Simulation summary

Q: What does r2SCAN meta-GGA give for tetragonal CaIr2N2Sr (P-4m2)?
A: The magnitude of the Ca quadrupole coupling constant is 0.383 MHz, the highest NQR transition frequency for Ca is 0.082 MHz, the V_zz at the N nucleus is -4.89 ×10²¹ V/m², the asymmetry parameter of the electric field gradient at N is 0.01, the magnitude of the N quadrupole coupling constant is 2.42 MHz and the highest NQR transition frequency for N is 1.82 MHz.